Simulation summary

SnSi3 (space group P-4m2) was studied in DFT-r2SCAN, where its unit cell volume equals 93.54 Å³, its number of atoms in the cell equals 4 and its volume per atom equals 23.39 Å³.

Within DFT-r2SCAN, BeNi3Si4 (space group No. 166) is found to have a conventional cell volume (hexagonal axes) of 283.9 Å³ and a number of atoms in the cell of 24.

Within DFT-PBEsol, AgClBr2 (space group No. 12) is found to have a volume of the conventional unit cell (8 atoms) of 213.3 Å³ and a volume per atom of 26.67 Å³.

K2CoH5 (space group Immm) was studied in DFT-r2SCAN, where its cell volume V (16 atoms) equals 222.4 Å³ and its volume per atom equals 13.90 Å³.